First-principles data

Calculations on SnBiP2 (R-3m) with DFT-r2SCAN yield a g(EF) of 0.41 per eV per atom. With DFT-r2SCAN, we obtain for Rh4Cu3 (I4/mmm) a g(EF) of 1.08 per eV per atom.